First-principles data

Sr3GeS4 (space group Pmn21), electron transport by r²SCAN+SOC => Seebeck coefficient at 600 K (doping 1e+18 per cm³) -572 μV/K, Seebeck coefficient at 600 K (doping 1e+19 per cm³) -374 μV/K, Seebeck coefficient at 600 K (doping 1e+20 per cm³) -183 μV/K, Seebeck coefficient at 600 K (doping 1e+21 per cm³) -77 μV/K
SrCuTe0.733S0.267F (space group P4/nmm), random alloy by HSE06 => calculated band gap with spin-orbit coupling 2.42 eV, calculated gap bowing 0.48 eV
MgCdZn2Se4 (space group I-4) by r²SCAN+rVV10 => mean surface energy of the equilibrium shape 0.55 J/m², share of the equilibrium shape on its main form of face 67 %, flatness of the equilibrium shape 1.01, elongation of the equilibrium shape 1, sphericity of the equilibrium shape 0.905, formation energy of a 5 nm particle -0.836 eV per atom
Sr2Ca6RhAg (space group Fm-3m) by r²SCAN (remark: metallic, and in good metals electrons carry most of the heat) => bulk over shear modulus 1.95, longitudinal sound speed 3.82 km/s, transverse sound speed 2.11 km/s, mean sound speed 2.35 km/s, Debye temperature 207 K, minimum lattice thermal conductivity 0.39 W/(m K)
CaIrZn3 (space group P4/nmm) by r²SCAN => states at the Fermi level per eV per atom of its element (Ca 3d) 0.33, states at the Fermi level per eV per atom of its element (Ir 5d) 0.33, states at the Fermi level per eV per atom of its element (Zn 3d) 0.009
Pm-3m CoAl(110) on Cm AlGa3N4(010) [wurtzite (11-20)] by r²SCAN+rVV10 => shortest distance across 2.00 Å, interface dipole 0.64 eV
MnPaTiO6 (space group C2/c) by r²SCAN+U => energy above hull 195 meV/atom, density 6.52 g/cm³, formation energy with spin-orbit coupling -3.018 eV/atom
Ti4Ir3 (space group P-1) by PBEsol+DMFT at 600 K with a fixed double counting => magnetic ions' share of the states at the poorer edge of the gap by DMFT, taken as 0 if there is no gap or a wide band sets it 0.00 %
Al5BNP3As2 (space group Pm), +2% biaxial strain in the (100) plane, other dimensions held by TM (remark: doubtful: the gap is so narrow that the bands may be crossed or inverted) => calculated smallest direct gap 0.140 eV
Ir3Te4Se2 (space group C2/m) by r²SCAN => reflectance (450 nm) 49 %, reflectance (550 nm) 46 %, reflectance (633 nm) 44 %, reflectance (650 nm) 43 %
gamma-TaON(100) surface, outermost layer N, subsurface Ta, from the bulk band edges by HSE06 => surface electron affinity 4.19 eV
Rb2UBr2Cl4 (space group C2/m) by HSE06 => sizes of the largest moments within atomic spheres (U) 1.87 μB
ThNI (space group P4/nmm) by HSE06 => calculated least direct gap 3.72 eV, calculated band gap with spin-orbit coupling 3.43 eV, calculated least direct gap with spin-orbit coupling 3.43 eV
TlAsF6 (space group R-3), +3% biaxial (11-20) strain at constant perpendicular cell length by G0W0+BSE => binding energy of the lowest direct exciton 2.833 eV, energy of the lowest bright exciton 7.081 eV, refractive index at 589 nm with excitons 1.556
Rb3CaF6 (space group P-1) by r²SCAN => hole mass (along [111]) 2.0 m_e
Co2Mn3S8 (space group C2/m) by r²SCAN => electron mass (at 3° from a) 0.53 m_e, electron mass (along b) 0.74 m_e, electron mass (at 3° from the normal to the ab plane) 2.4 m_e
AlRhO3 (space group P63/mmc), electron transport by r²SCAN+SOC => Seebeck coefficient at 300 K (doping 1e+18 per cm³) -690 μV/K, Seebeck coefficient at 300 K (doping 1e+19 per cm³) -492 μV/K, Seebeck coefficient at 300 K (doping 1e+20 per cm³) -297 μV/K, Seebeck coefficient at 300 K (doping 1e+21 per cm³) -125 μV/K
BiMnO3 (space group Cc) by r²SCAN+U => states at the Fermi level 0.072 per eV per atom
Ba2MnNbO6 (space group I4/mmm) by r²SCAN+U => distance to the next valence band of its spin 1.03 eV
Ca2Al2Se5 (space group P-3m1) by r²SCAN+rVV10 shifted to the HSE06 gap => calculated onset above band gap 1.17 eV, onset of direct absorption at 10 per μm 3.93 eV, direct absorption at 589 nm 0.19 per μm, efficiency of an ideal solar cell 0.5 μm thick by direct absorption 8.1 %
Ca2ZnGa3Al4 (space group P-4m2) by PET-OMAD-S (machine-learned potential) => shear modulus (Hill average) 21.54 GPa, Young's modulus (Hill average) 57.54 GPa, elastic constant C11 79.70 GPa, elastic constant C12 48.61 GPa, elastic constant C13 38.02 GPa, elastic constant C33 120.7 GPa
non-crystalline (In2O3)0.471(SiO2)0.294(ZnO)0.235 by r²SCAN+rVV10 (remark: a learned potential made the glass; this method failed its lab check; its conductivities tend to be low) => Allen-Feldman thermal conductivity at 300 K 0.687 W/(m K), thermal diffusivity at 300 K 0.283 mm²/s
LaY2MgN (space group P4/mmm) by r²SCAN => field gradient Vzz (La) -22.3 ×10²¹ V/m², field gradient's asymmetry (La) 0.00, quadrupole coupling size (La) 111 MHz, highest NQR line (La) 23.8 MHz, field gradient Vzz (Y) -15.7 ×10²¹ V/m², field gradient's asymmetry (Y) 0.23
LiZrPdIn (space group F-43m) by PBEsol => elastic constant C44 91.36 GPa, Poisson's ratio (Hill average) 0.268, longitudinal speed of sound in a polycrystal 5.073 km/s, transverse speed of sound in a polycrystal 2.857 km/s, elastic Debye temperature 369.4 K